First-principles data

Formula & Method & Ideal work of separation (W_sep) [J/m2] & Minimum distance across the interface d_min [Å] & Dipole potential step across the interface [eV] \\
\hline
F-43m InAs(100) on P4/nmm SnO(001) & r²SCAN+rVV10 & 0.27 & 3.29 & 0.43 \\